| compound | space group | theory | net moment [μB per atom] |
|---|---|---|---|
| O4SnZr | Pmmm | r2SCAN+rVV10 | 0.00 |